Computed values

Formula & Space group & Case & Theory & Result & measured \\
\hline
As1 H2 P1 Si2 & Pm & - & r²SCAN & density 2.30 g/cm³; cohesive energy 3.45 eV/atom & - \\
Br3 Li2 Na1 & Cmc2$_1$ & - & r²SCAN & density 2.76 g/cm³; energy above competing phases 30 meV/atom; cohesive energy 3.10 eV/atom & - \\
Br2 Ca1 Hg1 O1 & C2/m & - & r²SCAN & density 5.71 g/cm³; energy above competing phases 31 meV/atom; cohesive energy 3.23 eV/atom & - \\
NaReO4 & I41/a & - & r2SCAN+rVV10 & density 5.68 g/cm³; energy above competing phases -191 meV/atom; cohesive energy 5.42 eV/atom & density 5.39 g/cm³ (298 K) \\
Mn2 O3 & C2/c & - & r²SCAN & density 5.14 g/cm³; energy above competing phases 29 meV/atom; cohesive energy 5.04 eV/atom & Mn2 O3 (Ia-3): density 4.82 g/cm³ (specific gravity), cohesive energy 2267.9 kJ/mol (enthalpy of atomisation at 298 K) \\
Na3LuF6 & P21/c & - & r²SCAN & density 4.78 g/cm³; energy above competing phases 46 meV/atom; cohesive energy 4.79 eV/atom & - \\
B2 Cu2 O6 Sr1 & I$\bar{4}$2m & - & r²SCAN & density 4.08 g/cm³; energy above competing phases 35 meV/atom; cohesive energy 5.65 eV/atom & density 4.1 g/cm³ (tetragonal) \\
Ir2 Li5 Sn1 & Pn$\bar{3}$m & - & r²SCAN & density 7.74 g/cm³; cohesive energy 3.39 eV/atom; states at Fermi level 0.25 per eV per atom & - \\
K4Ag(CO3)2F2 & Cmce & - & r²SCAN & density 3.00 g/cm³; energy above competing phases 61 meV/atom; cohesive energy 4.51 eV/atom; states at Fermi level 0.62 per eV per atom & - \\
Au1 Na2 P1 & Cmcm & - & r²SCAN & density 5.33 g/cm³; energy above competing phases -92 meV/atom; cohesive energy 2.81 eV/atom & - \\
Al2 In1 P3 & I$\bar{4}$m2 & - & GGA-PBEsol & density 3.296 g/cm³; mean distance to the nearest neighbour 2.401 Å; lattice constant a 3.963 Å; lattice constant c 16.79 Å; mean distance from the In site to its 4 nearest neighbours 2.519 Å & - \\
S3 Ti1 & P2$_1$/m & - & r2SCAN+rVV10 & density 3.22 g/cm³; energy above competing phases -25 meV/atom; cohesive energy 4.70 eV/atom & density 3.25 g/cm³ (x-ray) \\
I2 Ni1 O6 & P2$_1$ & - & r2SCAN+rVV10 & density 5.43 g/cm³; energy above competing phases -65 meV/atom; cohesive energy 3.35 eV/atom & I2 Ni1 O6 (phase not stated): density 5.07 g/cm³ (298 K) \\
Ba2 P2 Zn1 & Ibam & - & r²SCAN & density 4.65 g/cm³; energy above competing phases -53 meV/atom; cohesive energy 3.57 eV/atom & - \\
B1 Ni4 Si1 & P$\bar{6}$ & - & r²SCAN & density 7.81 g/cm³; energy above competing phases 33 meV/atom; cohesive energy 5.30 eV/atom; states at Fermi level 0.49 per eV per atom & - \\
Mn2ReO6 & P42/mnm & - & r2SCAN+rVV10 & density 7.02 g/cm³; energy above competing phases 14 meV/atom; cohesive energy 5.51 eV/atom; states at Fermi level 0.19 per eV per atom & - \\
antifluorite Na2Se & Fm-3m & - & r2SCAN+rVV10 & density 2.70 g/cm³; energy above competing phases -229 meV/atom; cohesive energy 2.91 eV/atom & density 2.6 g/cm³, cohesive energy 2.72 eV per atom (heats of formation) \\
B2 Co3 Sr1 & P6/mmm & - & r²SCAN & density 7.12 g/cm³; cohesive energy 4.78 eV/atom; states at Fermi level 0.33 per eV per atom & - \\
Cd1 H1 Sr1 Tl1 & P4/nmm & - & rev-vdW-DF2 & density 7.36 g/cm³; states at Fermi level 0.467 per eV per atom & - \\
URh2Si2 & P4/nmm & - & r²SCAN & density 9.99 g/cm³; energy above competing phases 54 meV/atom; cohesive energy 6.06 eV/atom; states at Fermi level 0.66 per eV per atom & - \\
I4 Mg1 Pb1 Sb2 & P3m1 & - & r2SCAN+rVV10 & density 5.47 g/cm³; cohesive energy 2.73 eV/atom & - \\
Co2 Nb4 O13 & C2/m & non-spin-polarized & r2SCAN+U & density 4.86 g/cm³ & - \\
Cr2 Re1 Si6 & I4/mmm & - & r²SCAN & density 6.99 g/cm³; energy above competing phases 64 meV/atom; cohesive energy 4.97 eV/atom; states at Fermi level 0.34 per eV per atom & - \\
Br4 I2 Na2 Pd1 & I4/mmm & - & r²SCAN & density 4.112 g/cm³; mean distance to the nearest neighbour 2.818 Å; lattice constant a 8.202 Å; lattice constant c 8.713 Å; mean distance from Na to its 8 nearest neighbours 3.654 Å & - \\